Calculated properties

Within DFT (r2SCAN), InCu₂DyO₄ (P3̄m1) is found to have a formation energy per atom of -1.95 eV atom⁻¹.